Calculated properties

We ran LDA on cubic potassium metaniobate and found that its cell volume V (Z = 1) is 62.17 Å³.

When KSrNb2O6 (P4/mmm) is calculated with optB88-vdW+U, the cell volume V is 131.0 Å³, the number of atoms in the cell is 10 and the volume per atom is 13.10 Å³.

We ran LDA on Au1 Cu1 Sn1 (No. 129) and found that its cell volume V (Z = 2) is 111.1 Å³.

When cotunnite-type calcium dihydride (No. 62) is calculated with PBE, the cell volume V (12 atoms) is 142.6 Å³ and the volume per atom is 11.88 Å³.